Simulation summary

La4IrGa12 (Im-3m)
functional: DFT-r2SCAN
unscreened free-electron (Drude) plasma energy: 3.59 eV
lowest plasmon excitation energy: 13.76 eV
−Re(ε)/Im(ε) at a wavelength of 633 nm: 0.17
solar absorptance at zero transmittance: 35 %
VLT (10 nm film): 16 %
average interband dielectric loss factor ε″ over the 800–2500 nm band: 48

ordered Hf0.5Zr0.5O2 (Pc), under biaxial strain of -0.5% in the (001) plane
functional: DFT-r2SCAN
lattice parameter a: 5.054 Å
unit cell dimension b: 5.027 Å
c lattice constant: 5.284 Å
density: 8.257 g/cc
average nearest-neighbor distance: 2.059 Å
shortest center-to-vertex distance in the Zr coordination polyhedron: 2.029 Å

Ag2CdGeS4 (Pmn21), temperature: 300 K
functional: DFT-r2SCAN
frequency ω at which the normalized cumulative κL of 100 nm grains reaches 50%: 27 1/cm
frequency ω at which the normalized cumulative κL of 100 nm grains reaches 90%: 95 1/cm

C6H7NS (Pc)
functional: r2SCAN+rVV10
hole eff. mass (10° from a): 1.8 m₀
m*h,b: 10 m₀
effective mass of holes at 10° to the ab-plane normal: 11 m₀